orthorhombic P2S3 (space group Pnma); r2SCAN+D3(BJ); conventional cell volume 406.4 Å³; number of formula units Z 4; volume per atom 20.32 Å³
tetragonal Sc2RuGaC (space group P4/mmm); r2SCAN; cell volume 79.15 Å³; number of formula units Z 1; volume per atom 15.83 Å³